We ran HSE06 on rhombohedral PbGeF6 in R-3m, #166 and found that its calculated band gap is 7.2 eV. We ran r2SCAN on tetragonal Sn2ZnGd in P4/nmm, #129 and found that its density is 8.10 g/cm³, its energy above competing phases is 23 meV/atom, its cohesive energy is 3.48 eV/atom and its states at Fermi level is 0.36 per eV per atom. When rhombohedral GaScO3 in R3c, #161 is calculated with PBE, the calculated least direct gap is 3.65 eV. When the hexagonal MoHfN2(11-20) surface in P-6m2, #187 (7.4 Å film) is calculated with PBE, the work function is 3.9 eV. When K2TlBi in Fm-3m is calculated with HSE06, the calculated least direct gap is 0.88 eV. When ZnIn2Se4 in I-4 is calculated with HSE06@PBE, the calculated band gap is 1.8 eV. Experiment gives it a band gap of 1.82 eV (defect chalcopyrite, photoelectric). When tetragonal In2Cd2Ba in I4/mmm, #139 is calculated with r2SCAN, the share of sunlight that a flat surface absorbs is 36 %, the plasmonic quality −ε1/ε2 at 300 nm is 0.72, the reflectance at 300 nm is 59 %, the transmittance of daylight through a film 10 nm thick is 31 % and the contrast of the reflectance between polarisations at 300 nm is 4 points. We ran r2SCAN+rVV10 on tetragonal Bi2PbOS3 in P4/nmm, #129 and found that its mean electron mass is 0.30 electron masses. When ZrTa2V6 in P-3m1 is calculated with PBE, the shear modulus is 31 GPa and the Young's modulus is 89 GPa. We ran harmonic phonons (PBEsol, with r2SCAN's Born charges) on trigonal Mg3CaSe4 in P3m1, #156 and found that its lowest optical phonon at Γ (negative if imaginary) by PBEsol is 19 cm⁻¹, its highest phonon at Γ without the LO shift by PBEsol is 348 cm⁻¹, its lowest phonon among the waves that double the cell (negative if imaginary) by PBEsol is 10 cm⁻¹, its most imaginary phonon (negative, or 0 if there is none) by PBEsol is 0 cm⁻¹, its top of the phonon spectrum by PBEsol is 354 cm⁻¹ and its mean phonon frequency by PBEsol is 173 cm⁻¹. We ran r2SCAN on RbBF4 in Imm2 and found that its net moment is 0.0 μB per atom. We ran DD-r2SCANH with spin-orbit coupling on rhombohedral GaLiSiO4 in R3, #146 and found that its calculated band gap is 8.4 eV.